| Formula | Symmetry | Case | Method | Remark | ΔHf [eV per atom] | experiment |
|---|---|---|---|---|---|---|
| Al2O2BrCl | Pm | - | r2SCAN+rVV10 | - | -2.31 | - |
| ZrHg3 | Pm-3m | - | DFT (r2SCAN) | - | -0.12 | - |
| La2NiIrSi2 | Imm2 | - | DFT-PBEsol | - | -0.82 | - |
| Fe2BO4 | Fd-3m | - | r2SCAN+U | - | -1.80 | - |
| Hg2Sn2Sr | C2/m, monoclinic | - | DFT (r2SCAN) | - | -0.40 | - |
| BaCo4O7Y | Cm, monoclinic | - | r2SCAN+U | - | -2.05 | - |
| TlScO2 | Pmmn | - | DFT (r2SCAN) | - | -2.59 | - |
| Lu7Ru2Te2 | Imm2 | no spin | DFT (r2SCAN) | - | -0.76 | - |
| InN2Sc | R-3m, rhombohedral | - | DFT-PBE | doubtful: it includes the strain energy of another functional's geometry | -0.77 | - |
| CdO6PbTe | P-31c, trigonal | - | r2SCAN+rVV10 | - | -1.12 | - |
| TaSiTe | P4/nmm | - | r2SCAN+rVV10 | - | -0.43 | - |
| AlSiY | Cmcm, orthorhombic | - | DFT (r2SCAN) | - | -0.67 | - |
| O13Sb6 | Cm, monoclinic | - | DFT-PBE | - | -1.26 | O13Sb6 (Fd-3m): formation enthalpy -1.5305 eV/atom (298 K) |
| LuNa3S6Y2 | C2/m, monoclinic | - | DFT-PBEsol | - | -1.88 | - |
| Ca5Cl20Cs6Tl4 | Imm2, orthorhombic | - | r2SCAN+rVV10 | - | -2.29 | - |
| LaAsSe | Pnma | - | DFT-PBE | - | -1.55 | - |
| zinc-blende CdSe | F-43m, cubic | - | PBE+D3 | - | -0.62 | CdSe (hexagonal, P63mc): formation enthalpy -144.8 kJ/mol (298 K) |
| FOTi | P21/c, monoclinic | nonmagnetic calculation | r2SCAN+rVV10 | - | -3.40 | - |
| BeMgTe2 | I-42d, tetragonal | - | r2SCAN+rVV10 | - | -0.71 | - |
| CsHPd | Cmcm, orthorhombic | - | DFT (r2SCAN) | - | -0.30 | - |
| Co2LaPt3 | Pmma, orthorhombic | - | DFT (r2SCAN) | - | -0.59 | - |
| As3Cr3K | P21/m, monoclinic | - | DFT (r2SCAN) | - | -0.29 | - |
| Cu10Ir5Ru2Ta3 | P4/mmm, tetragonal | nonmagnetic calculation | DFT-PBE | - | -0.24 | - |
| Zr2HfC3 | P-3m1 | - | DFT (r2SCAN) | - | -1.09 | - |